r²SCAN predicts that Nb4TiBa3O15 (P4bm) has an average atomic basin volume of barium from Bader analysis of 22.5 Å³, an average atomic basin volume of titanium from Bader analysis of 7.0 Å³, an average atomic basin volume of niobium from Bader analysis of 9.1 Å³ and an average atomic basin volume of oxygen from Bader analysis of 13.8 Å³.